DFT results

compound; space group; functional; remark; result
SnAg3P7; P21/m, no. 11; r²SCAN + spin-orbit coupling; The undoped crystal's own electrons and holes change the coefficient by 10 μV/K or more up to 10¹⁸ per cm³ at 600 K and up to 10¹⁹ at 900 K, and the second set's often at heavier doping and lower temperature too. Those values hang on the gap, and on giving electrons and holes the same relaxation time. r2SCAN usually makes a gap too narrow. HSE06 gives these bands a gap of 1.09 eV; "intrinsic electrical conductivity divided by the relaxation time at 600 K 0.0082 ×10¹⁸ per Ω m s; intrinsic electrical conductivity divided by the relaxation time at 900 K 0.15 ×10¹⁸ per Ω m s"
BaCdAsF; P4/nmm; HSE06 + spin-orbit coupling; -; "a-axis electrical conductivity per relaxation time σ/τ of the undoped material at 900 K 0.00065 ×10¹⁸ per Ω m s; σ_cc/τ at zero doping and T = 900 K 4.4e-05 ×10¹⁸ per Ω m s"
laitakarite (Bi4Se3); -; r²SCAN + spin-orbit coupling; The undoped crystal's own electrons and holes change the coefficient by 10 μV/K or more up to 10²⁰ per cm³ at 300 K, up to 10²⁰ at 600 K and up to 10²¹ at 900 K, and the second set's often at heavier doping and lower temperature too. Those values, of which some even have their sign reversed, hang on the overlap, and on giving electrons and holes the same relaxation time. r2SCAN can close a real gap. HSE06 gives these bands no gap; "a-axis electrical conductivity per relaxation time σ/τ of the undoped material at room temperature 41 ×10¹⁸ per Ω m s; a-axis electrical conductivity per relaxation time σ/τ of the undoped material at 600 K 40 ×10¹⁸ per Ω m s; a-axis electrical conductivity per relaxation time σ/τ of the undoped material at 900 K 44 ×10¹⁸ per Ω m s; σ_cc/τ at zero doping and T = 300 K 17 ×10¹⁸ per Ω m s; σ_cc/τ at zero doping and T = 600 K 16 ×10¹⁸ per Ω m s; σ_cc/τ at zero doping and T = 900 K 18 ×10¹⁸ per Ω m s"
AlCuLa2S5; Cmc21, no. 36; r²SCAN + spin-orbit coupling; -; intrinsic electrical conductivity divided by the relaxation time at 900 K 0.0014 ×10¹⁸ per Ω m s